First-principles data

* Sn3S2Te in #71: r2SCAN-L unit cell volume (Z = 2) 327.6 Å³